First-principles data

Task: estimate the PET-OMat-S (machine-learned potential) result for beta-HfMo2O8 (C2/c) (-1.5% uniaxial strain along [100]).
Answer: lowest zone-center optical phonon frequency (negative if imaginary) 75.11 cm⁻¹

Task: estimate the PBEsol result for Sn5Se4Te (R-3m) (on the lattice of Pb5Se4Te).
Answer: lowest zone-center optical phonon frequency (negative if imaginary) -54.85 cm⁻¹